{"compound": "Al4As2Se3", "space_group": "Cmc21", "method": "r2SCAN+rVV10", "theoretical least direct gap [eV]": 2.82}
{"compound": "Y3CuGeS7", "space_group": "P63", "system": "magnesium replacing copper (MgCu), optimal growth conditions for forming the defect", "method": "r2SCAN with HSE06 band edges", "formation energy with Fermi level at valence band top (charge +1) [eV]": -0.45, "formation energy with Fermi level at valence band top (charge -1) [eV]": 4.52}
{"compound": "mercury cadmium zinc telluride (Hg2Cd2ZnTe5)", "space_group": "I-4m2", "system": "(001) surface plane", "method": "r2SCAN meta-GGA", "remark": "may be polar", "surface energy [J/m²]": 0.9}
{"compound": "TiCuP2", "space_group": "P4/nmm", "method": "r2SCAN meta-GGA", "colour CIELAB (L*)": 79, "colour CIELAB (a*)": -1, "colour CIELAB (b*)": 5, "colour CIELAB (C*)": 5}
{"compound": "Sr2LaSbO6", "space_group": "Fm-3m", "method": "r2SCAN meta-GGA", "distance to the next valence band [eV]": 0.00}
{"compound": "NbP(001) (I41md) grown on ErAs(100) (Fm-3m)", "method": "r2SCAN+rVV10", "shortest distance across [Å]": 2.58, "contact potential [eV]": 0.379}
{"compound": "Mg4PtPdGe2", "space_group": "P-6m2", "method": "PET-OMat-S (machine-learned potential)", "remark": "without LO-TO splitting", "highest zone-center phonon [cm⁻¹]": 308}
{"compound": "ordered inverse spinel Zn2SnO4", "space_group": "P4122", "method": "r2SCAN meta-GGA", "bulk over shear modulus": 2.54, "longitudinal sound speed [km/s]": 6.25, "transverse sound speed [km/s]": 3.18, "mean sound speed [km/s]": 3.56, "Debye temperature [K]": 469, "minimum lattice thermal conductivity [W/(m K)]": 1.4}